{"formula": "Cs2Pd3S4", "sg": "Fmmm", "xc": "PBEsol", "conventional cell volume (Z = 4) [Å³]": 934.9}
{"formula": "titanium nitride bromide", "sg": "#166", "xc": "rev-vdW-DF2", "conventional cell volume (hexagonal axes) [Å³]": 291.5, "number of atoms in the cell": 18}
{"formula": "InBNSb", "sg": "#160", "xc": "SevenNet-0 (machine-learned potential)", "remark": "doubtful: it relaxed to a cell whose proportions differ from the given one's by over 8%", "conventional cell volume (hexagonal axes) [Å³]": 214.8, "number of formula units Z": 3, "volume per atom [Å³]": 17.90}
{"formula": "NaIn", "sg": "Fd-3m", "xc": "PBE", "conventional cell volume (Z = 8) [Å³]": 419.3}